According to DFT-r2SCAN, MnPd5Zn4 (P4/mmm) has a bulk resistivity times mean free path along the axis where the product is largest of 20.0 ×10⁻¹⁶ Ω m².
According to DFT-r2SCAN, ordered Hf0.25Ti0.75As (P3m1) has a bulk resistivity times mean free path along the axis where the product is largest of 37.3 ×10⁻¹⁶ Ω m².
At the DFT-r2SCAN level, IrPt2Sn4 (R-3m) shows a bulk resistivity times mean free path along the axis where the product is largest of 29.5 ×10⁻¹⁶ Ω m².
At the DFT-r2SCAN level, Zr4CoSi (I422) shows a bulk resistivity times mean free path along the axis where the product is largest of 48.7 ×10⁻¹⁶ Ω m².